Within r²SCAN+rVV10, La2SnN (Cccm) is found to have a wavelength of the reflectance dip of 470 nm and a R at the reflectance dip of 32 %. Within r2SCAN, Sc2ZrNiCu2Ga3 (Amm2) is found to have a wavelength of the reflectance dip of 400 nm and a R at the reflectance dip of 46 %. Within r2SCAN, Tm3Rh3Ga8 (Immm) is found to have a wavelength of the reflectance dip of 480 nm and a R at the reflectance dip of 48 %. Within r2SCAN, Fe5Co3 (P4/mmm) is found to have a wavelength of the reflectance dip of 490 nm and a R at the reflectance dip of 49 %. SrCa2Ir (Cmcm) was studied in r2SCAN, where its wavelength of the reflectance dip equals 740 nm and its R at the reflectance dip equals 48 %. Zr6GeP2 (P-62m) was studied in r2SCAN, where its wavelength of the reflectance dip equals 410 nm and its R at the reflectance dip equals 34 %. Y3Pt2ZnIn3 (P-62m) was studied in r2SCAN, where its wavelength of the reflectance dip equals 420 nm and its R at the reflectance dip equals 46 %. Within r2SCAN, HfSnAs2 (P-6m2) is found to have a wavelength of the reflectance dip of 580 nm and a R at the reflectance dip of 49 %.